DFT results

Within GAM, tetragonal ordered NiWSi$_{1.5}$Ge$_{0.5}$ (P4mm) is found to have an atomic volume of 12.5 Å^3/atom.

orthorhombic ordered Ga$_{0.75}$Al$_{0.25}$P$_{0.25}$As$_{0.75}$ (Pmm2) was studied in r2SCAN meta-GGA, where its distance from Ga to its farthest first-shell neighbor equals 2.447 Å.